| Formula | Space group | Case | Method | Remark | Mean electron mass [electron masses] |
|---|---|---|---|---|---|
| C$_{32}$H$_{34}$N$_4$O$_{10}$ | P-1 | - | r2SCAN+rVV10 | - | 12.00 |
| CsPBr3 | P-1 | - | r2SCAN+rVV10 | - | 1.10 |
| CdRuCl$_6$ | C2/m | - | r2SCAN+rVV10 | - | 11.00 |
| Sr2CrO4 | Pnma | - | r2SCAN+U | - | 1.20 |
| BaCuO$_2$ | Cmcm | - | DFT-r2SCAN | - | 5.80 |
| C$_{12}$H$_{16}$Cl$_4$N$_2$O$_6$Pt | P-1 | at 8 GPa | optB88-vdW | - | 1.27 |
| KErTe$_4$ | P4/nbm | - | r2SCAN+rVV10 | - | 0.61 |
| C$_4$H$_6$N$_4$O$_3$Se$_2$ | P-1 | at 3 GPa | r2SCAN+rVV10 | - | 2.00 |
| BeCu$_2$F$_4$ | I-42m | - | SCAN | - | 0.69 |
| Pb$_4$CdS$_2$Se$_3$ | R3m | at 2 GPa | DFT-PBEsol | doubtful: the gap is so narrow that the bands may be inverted | 0.20 |
| ordered In$_{0.2}$Al$_{0.8}$As$_{0.8}$Sb$_{0.2}$ | Imm2 | - | EV93 | - | 0.16 |
| K$_2$AgBr$_5$ | I4mm | - | LAK | - | 0.43 |
| Zn$_3$V$_2$TeO$_{10}$ | P2$_1$/c | - | DFT-r2SCAN | - | 5.80 |
| Cs4Ge(P2S6)2 | C2/c | - | r2SCAN+rVV10 | - | 2.20 |
| YCuTe2 | P-421m | - | r2SCAN+rVV10 | - | 0.56 |
| Fr3Cs3H2Cl4 | C2/m | - | DFT-PBEsol | - | 0.46 |
| Zn$_2$HfO$_4$ | Imma | - | HISS | - | 0.36 |
| Pb$_2$TeO$_6$ | P-31c | - | DFT-r2SCAN | - | 0.45 |
| Cs$_2$BaPb$_2$Te$_4$ | C2/m | - | DFT-HSE06 | - | 0.30 |
| C$_{10}$H$_6$F$_4$I$_2$N$_2$S | P-1 | - | r2SCAN+rVV10 | - | 4.20 |
| Na6PoO5 | I4mm | - | DFT-r2SCAN | - | 1.00 |
| KSnAs | P6$_3$mc | -1% biaxial strain in the (10-10) plane | DFT-r2SCAN | - | 0.11 |
| Na$_3$Tl(NO$_3$)$_4$ | R32 | - | DFT-r2SCAN | - | 6.20 |
| CsCdAs3O6 | R3 | - | DFT (LDA) | - | 0.95 |
| FrNiTiOF5 | Imma | - | r2SCAN+U | - | 2.00 |
| AgBC$_4$N$_4$ | P-43m | +1.6% uniaxial strain along [001] | DFT-PBEsol | - | 2.78 |
| Ba8V7O22 | C2/m | - | r2SCAN+U | - | 9.10 |
| ordered K$_{0.25}$Li$_{0.75}$CaCl$_3$ | Im-3 | - | r2SCAN+rVV10 | - | 0.46 |
| Zn6Se2TeS3 | P1 | - | DFT-PBEsol | - | 0.13 |
| C$_4$H$_4$GaI$_3$N$_2$ | P-1 | -3.6% biaxial strain in the (010) plane | HSE06+D3(BJ) | doubtful | 3.83 |
| SrHg$_2$Cl$_6$ | C2/m | - | r2SCAN+rVV10 | - | 0.50 |
| La$_3$CuSiSe$_7$ | P6$_3$ | - | r2SCAN+rVV10 | - | 0.85 |